Crystal & Method & per-atom electron population of the occupied V(3d) states & Band center ε_3d − EF of occupied V states [eV] & per-atom electron population of the occupied Au(5d) states & Band center ε_5d − EF of occupied Au states [eV] \\
\hline
A15 V3Au & DFT (r2SCAN) & 4.0 & -1.54 & 9.4 & -5.97 \\